crystal & space group & functional & mixing energy relative to Nb4AsP3 and Ta4AsP3 in the Cm structure [meV per atom] \\
\hline
ordered Ta0.75Nb0.25As0.25P0.75 & Cm & HSE06 & 0.238 \\